r2SCAN+U predicts that SrCaCo(PO4)2 (P-1) has a magnetic moment of 0.00 μB per atom.